First-principles data

Crystal  Space group  Case  Theory  Result
Si-I  -  Pt-Te pair (PtSi–TeSi)  DFT-r2SCAN  energy of the lowest-lying structure found with net charge 0 and pair distance 3.85 Å, referenced to the closest pair 0.51 eV; energy of the lowest-lying structure found with net charge 0 and pair distance 4.52 Å, referenced to the closest pair 0.82 eV; energy of the lowest-lying structure found with net charge 0 and pair distance 5.45 Å, referenced to the closest pair 1.00 eV
diamond (C)  -  As-N pair (AsC–NC)  DFT-r2SCAN  energy of the lowest-lying structure found with net charge +2 and pair distance 2.52 Å, referenced to the closest pair 0.34 eV; energy of the lowest-lying structure found with net charge +2 and pair distance 2.95 Å, referenced to the closest pair 0.20 eV; energy of the lowest-lying structure found with net charge +2 and pair distance 3.56 Å, referenced to the closest pair 0.07 eV
rutile SnO₂  -  N-Sb pair (NO–SbSn)  DFT-r2SCAN  energy of the lowest-lying structure found with net charge 0 and pair distance 3.61 Å, referenced to the closest pair 0.49 eV; energy of the lowest-lying structure found with net charge 0 and pair distance 3.81 Å, referenced to the closest pair 0.43 eV; energy of the lowest-lying structure found with net charge 0 and pair distance 4.26 Å, referenced to the closest pair 0.51 eV; energy of the lowest-lying structure found with net charge 0 and pair distance 4.67 Å, referenced to the closest pair 0.42 eV; energy of the lowest-lying structure found with net charge 0 and pair distance 4.83 Å, referenced to the closest pair 0.48 eV
hexagonal GaN  -  B-Mg pair (BGa–MgGa)  DFT-r2SCAN  energy of the lowest-lying structure found with net charge -1 and pair distance 4.5 Å, referenced to the closest pair 0.10 eV
zinc blende InP  F-43m, #216  N-O pair (NP–OP)  DFT-r2SCAN  energy of the lowest-lying structure found with net charge +1 and pair distance 5.91 Å, referenced to the closest pair 0.00 eV
c-In₂O₃  -  Zr-vacancy pair (ZrIn–VO)  DFT-r2SCAN  energy of the lowest-lying structure found with net charge +3 and pair distance 4.78 Å, referenced to the closest pair -0.44 eV; energy of the lowest-lying structure found with net charge +3 and pair distance 4.98 Å, referenced to the closest pair -0.41 eV